Calculated properties

1. InOBr (Pmmn): the Wannier-Mott model (on r2SCAN's masses and permittivity) exciton binding energy E_b (Wannier–Mott model) 0.220 eV, a_exc (Wannier-Mott) 8.4 angstrom